First-principles data

compound & symmetry & functional & remark & result \\
\hline
YIrAl₂ & Cmcm & r2SCAN & - & single-crystal elastic constant C11 197 GPa; single-crystal elastic constant C12 67.3 GPa; single-crystal elastic constant C13 100 GPa; single-crystal elastic constant C22 136 GPa; single-crystal elastic constant C23 59.3 GPa; single-crystal elastic constant C33 153 GPa \\
C₁₄H₁₁DyN₂O₁₁ & P1̄ & r2SCAN+rVV10 & - & single-crystal elastic constant C45 0.8 GPa; single-crystal elastic constant C46 0.8 GPa; single-crystal elastic constant C56 -6.4 GPa \\
AgRu(PO₄)₂ & C2/m & r2SCAN & - & single-crystal elastic constant C11 116 GPa; single-crystal elastic constant C12 56.3 GPa; single-crystal elastic constant C13 18.2 GPa; single-crystal elastic constant C22 221 GPa; single-crystal elastic constant C23 40.2 GPa; single-crystal elastic constant C33 54.1 GPa \\
Ca2Pt4CuSi3 & P-4m2 & r2SCAN & elastically unstable & single-crystal elastic constant C11 169 GPa; single-crystal elastic constant C12 90.3 GPa; single-crystal elastic constant C13 139 GPa; single-crystal elastic constant C33 185 GPa; single-crystal elastic constant C44 40.3 GPa; single-crystal elastic constant C66 -7.1 GPa \\